Calculations on V_O in LaOS (Cmce, No. 64) (in the growth that favours it most) with r2SCAN with HSE06 band edges yield a defect formation energy at mid-gap of 2.17 eV.